| Crystal | Space group | Functional | Result |
|---|---|---|---|
| Ge5Si3 | Cm | PET-OMat-S (machine-learned potential) | unit cell volume 358.2 Å³; number of atoms in the cell 16 |
| tetragonal ScBiO4 | I-4 | SevenNet-l3i5+D3(BJ) (machine-learned potential) | unit cell volume 340.0 Å³; number of formula units Z 2 |
| rhombohedral Al3B2P5 | R3m | LDA | conventional cell volume (hexagonal axes) 496.4 Å³; number of atoms in the cell 30 |
| trigonal In2AsSb | P3m1 | PBEsol | unit cell volume 376.4 Å³; number of formula units Z 3; volume per atom 31.37 Å³ |
| orthorhombic MgInTiS4 | Imma | r2SCAN | cell volume V (Z = 4) 596.7 Å³ |
| orthorhombic TiNbRu2Co2 | Imm2 | PBEsol | unit-cell volume (Z = 2) 162.1 Å³; volume per atom 13.51 Å³ |
| In3GaAs2Sb2 | C2/m | HSE06 | volume of the unit cell 390.2 Å³; number of atoms in the cell 16 |
| rhombohedral ordered Ge0.2Si0.8C | R3m | rev-vdW-DF2 | unit cell volume (hexagonal axes) 325.0 Å³; number of atoms in the cell 30 |
| orthorhombic CaPbZr2O6 | Pmm2 | MACE-MPA-0 (machine-learned potential) | unit-cell volume 150.5 Å³; number of formula units Z 1 |
| hexagonal Au5Zn | P-62m | PET-OMat-S (machine-learned potential) | cell volume 105.1 Å³; number of atoms in the cell 6 |
| rhombohedral Cd2BiI | R-3m | r2SCAN | cell volume V (hexagonal axes) 463.6 Å³; number of formula units Z 3 |
| monoclinic SrMoSiO6 | Pc | r2SCAN | cell volume (Z = 8) 1077 Å³ |
| Cd2ZrN2 | P-3m1 | r2SCAN | conventional cell volume (Z = 1) 74.00 Å³ |
| monoclinic Ba2Mg2ScBi4 | C2/m | PBEsol | volume of the conventional unit cell (18 atoms) 568.5 Å³ |
| Ti6CrRh5 | Cmmm | r2SCAN | unit cell volume (24 atoms) 347.8 Å³ |
| Cs4PdPtTe4 | C2/m | PBEsol | volume of the conventional unit cell 741.5 Å³; number of formula units Z 2; volume per atom 37.08 Å³ |